When In2Sn2BiSb in P-4m2 is calculated with r²SCAN+rVV10+SOC, the conventional cell volume is 194.2 Å³, the number of formula units Z is 1 and the volume per atom is 32.36 Å³.